Calculated properties

We ran DFT-r2SCAN on Mn2P2S7 in C2 (at 600 K) and found that its 50% thermal conductivity accumulation frequency is 33 1/cm and its 90% thermal conductivity accumulation frequency is 76 1/cm.
When Mg3SnTe4 in I-42m is calculated with r²SCAN+rVV10, the shortest Mg–Te distance is 2.78 Å and the shortest Sn–Te distance is 3.08 Å.
When Y3Pt4Si2 in C2/m is calculated with DFT-r2SCAN, the calculated energy gap including spin-orbit interaction is 0.00 eV.
When K2SeCl2F4 in I4/mmm is calculated with r²SCAN + spin-orbit coupling, the spin-splitting energy ΔE (VB) is 0.00 meV, the VB spin-splitting coefficient α is 0.00 eV Å, the energy separation of the spin-split conduction bands is 0.00 meV and the spin-splitting coefficient α_CB is 0.00 eV Å.
We ran DFT-r2SCAN on ordered Rb0.5Na0.5BiO2 in C2 and found that its m*_DOS (electrons) is 1.0 m0, its conduction band effective density of states N_c at 300 K is 2.6e+19 cm^-3, its gap to the next-higher conduction band is 1.10 eV, its hole effective mass m_p* is 2.0 m0, its m_dh* is 2.7 m0 and its hole effective density of states (Nv) at 300 K is 1.1e+20 cm^-3.
We ran DFT-r2SCAN on Ca4Rh7P6 in Im-3m and found that its Ca 3d partial density of states at the Fermi level per eV per Ca atom is 0.18, its Rh 4d partial density of states at the Fermi level per eV per Rh atom is 0.55 and its P 3p partial density of states at the Fermi level per eV per P atom is 0.28.
When SrAg2SiSe2S2 in C2 is calculated with r²SCAN + spin-orbit coupling (remark: The undoped crystal's own electrons and holes change the coefficient by 10 μV/K or more up to 10¹⁸ per cm³ at 900 K, and the second set's often at heavier doping and lower temperature too. Those values hang on the gap, and on giving electrons and holes the same relaxation time. r2SCAN usually makes a gap too narrow. HSE06 gives these bands a gap of 1.35 eV), the electrical conductivity per relaxation time σ/τ of the undoped material at 600 K is 0.00060 ×10¹⁸ per Ω m s and the electrical conductivity per relaxation time σ/τ of the undoped material at 900 K is 0.017 ×10¹⁸ per Ω m s.
We ran r²SCAN with HSE06 band edges on a vacant Co site in half-Heusler TaCoSn and found that its triple donor level (+2/+3) above E_v is 0.21 eV, its triple donor level (+2/+3) below E_c is 1.32 eV, its double donor level (+1/+2) above E_v is 0.31 eV, its double donor level (+1/+2) below E_c is 1.21 eV, its donor level (0/+1) above E_v is 1.51 eV and its donor level (0/+1) below E_c is 0.02 eV.
We ran r²SCAN with HSE06's shift on a-InAsSe (atomic ratio In:As:Se = 9:34:57) (remark: a learned potential made the glass; this method failed a lab check: Tauc gap, between like materials) and found that its calculated band gap energy by the Tauc method is 1.518 eV.
We ran PBEsol+DMFT at 600 K, paramagnetic on Co3B7O13I in R3c and found that its maximum DMFT instantaneous local moment √⟨m_z²⟩ is 2.93 Bohr magnetons, its largest screened local moment along one axis from paramagnetic DMFT is 2.90 Bohr magnetons and its E_g (DMFT, paramagnetic) is 4.8 eV.
We ran DFT-HSE06 on InSCl in P21/c and found that its calculated energy band gap is 3.44 eV.
When Rb2InBi in Cmcm (on the lattice of Rb2AuBi) is calculated with DFT-HSE06, the calculated energy band gap is 0.00 eV.